| Formula | Symmetry | Functional | Frequency of the softest zone-centre optic mode with a machine-learning interatomic potential (negative when imaginary) [1/cm] | Highest Γ-point phonon frequency without LO-TO splitting (machine-learning potential) [1/cm] | Lowest phonon frequency at cell-doubling wavevectors from a machine-learning potential (negative if imaginary) [1/cm] | Largest imaginary phonon frequency from a machine-learning potential (given as negative, 0 if none) [1/cm] | Highest phonon wavenumber calculated with a machine-learning force field [1/cm] | Mean phonon frequency ⟨ω⟩ (MLIP) [1/cm] |
|---|---|---|---|---|---|---|---|---|
| Sr(SH)I | Pnma | a learned potential, harmonic, on a structure that the potential relaxed and DFT didn't | 32 | 2697 | 18 | 0 | 2697 | 368 |
| SrC3 | P63/mmc | PET-MAD, harmonic, on a structure that the potential relaxed and DFT didn't | 33 | 1678 | 20 | 0 | 1678 | 567 |